Compound  Space group  Theory  Result
Ba3SrN2F2  Cm  r²SCAN  largest Pockels coefficient 16.7 pm/V; largest n3r 195 pm/V; largest n3r over the permittivity along the field 5.75 pm/V
CaMgNiH4  P2_13  r²SCAN  largest Pockels coefficient 7.38 pm/V; largest n3r 122 pm/V; largest n3r over the permittivity along the field 5.20 pm/V; refractive index 2.546
WMoO6  Amm2  r²SCAN  largest Pockels coefficient 1.84 pm/V; largest n3r 19.0 pm/V; largest n3r over the permittivity along the field 1.82 pm/V
holmium hydride oxide  F-43m  r²SCAN  largest Pockels coefficient 3.10 pm/V; largest n3r 28.9 pm/V; largest n3r over the permittivity along the field 1.97 pm/V; refractive index 2.104
MgCO3  P321  r²SCAN  largest Pockels coefficient 0.63 pm/V; largest n3r 2.80 pm/V; largest n3r over the permittivity along the field 0.38 pm/V
Sc3InS6  R3  r²SCAN  largest Pockels coefficient 1.27 pm/V; largest n3r 26.5 pm/V; largest n3r over the permittivity along the field 1.34 pm/V
8H-zinc sulfide  P6_3mc  r²SCAN  largest Pockels coefficient 2.07 pm/V; largest n3r 26.3 pm/V; largest n3r over the permittivity along the field 3.06 pm/V
benitoite-type TlGe3TaO9  -  r²SCAN  largest Pockels coefficient 5.30 pm/V; largest n3r 32.6 pm/V; largest n3r over the permittivity along the field 2.31 pm/V
Ba5As2O2  Ima2  r²SCAN and r²SCAN+rVV10  largest Pockels coefficient 3.24 pm/V; largest n3r 56.9 pm/V; largest n3r over the permittivity along the field 2.78 pm/V